* tetragonal Sr2IrZn3Sn4 (P-4m2): DFT (r2SCAN) real part of the dielectric function at 633 nm -0.89, Im(ε) at 633 nm 18
* tetragonal Sc4Au2O (I4/mmm): DFT (r2SCAN) real part of the dielectric function at 633 nm 4.0, Im(ε) at 633 nm 13